Calculated properties

Q: What does r2SCAN+U give for Mg4W3O14 (space group C2/c, #15)?
A: The net moment is 0.00 μB/formula unit.

Q: What does r²SCAN give for Cu3Pd4Si (space group I4/mmm, #139)?
A: The magnetic moment is 0.00 μB per formula unit.

Q: What does r²SCAN give for AgCu4Ba (space group Cmmm, #65)?
A: The total magnetic moment per formula unit is 0.00 μB.

Q: What does r2SCAN+U give for W3Sc7O20 (space group P2/c, #13) (remark: the magnetic order is undecided)?
A: The total magnetic moment per formula unit is 1.00 μB.

Task: estimate the r2SCAN+rVV10 result for Zn7Se5Br4 (space group I-4m2, #119).
Answer: magnetic moment 0.00 μB/formula unit

Task: estimate the r²SCAN result for MoMn2N3 (space group Cm, #8).
Answer: net moment 0.00 μB/formula unit

Q: What does GGA-PBE give for ZnNiLa (space group P-62m, #189)?
A: The net magnetic moment per formula unit is 0.00 μB.

Q: What does r²SCAN give for ZnIn2SiAs4 (space group I-4)?
A: The magnetic moment per formula unit is 0.00 μB.

Q: What does WC give for Fe3RuW2 (space group Ama2, #40) (remark: another spin order may be lower)?
A: The net magnetic moment is 2.02 μB/formula unit.

Q: What does r²SCAN give for NaMg2CdIn2 (space group P4/mmm)?
A: The net moment per formula unit is 0.00 μB.

Task: estimate the BEEF-vdW result for BiTiSe2 (space group P-6m2, #187) (remark: another spin order may be lower).
Answer: net magnetic moment 0.81 μB per formula unit

Q: What does r2SCAN+rVV10 give for haydeeite (Cu3MgO6H6Cl2)?
A: The net moment is 3.00 μB/formula unit.

Task: estimate the r2SCAN+rVV10 result for VMg2BiO6 (space group Cmcm, #63).
Answer: total spin moment 0.00 μB per formula unit

Q: What does r²SCAN give for Pb2TiO9As2 (space group C2/c, #15)?
A: The magnetic moment is 0.00 μB/formula unit.

Q: What does r2SCAN+U give for V2LiO4 (space group Imma, #74)?
A: The magnetic moment is 0.00 μB/formula unit.

Task: estimate the r2SCAN+rVV10 result for PdCoSb2 (space group P-3m1, #164).
Answer: magnetic moment 0.00 μB/formula unit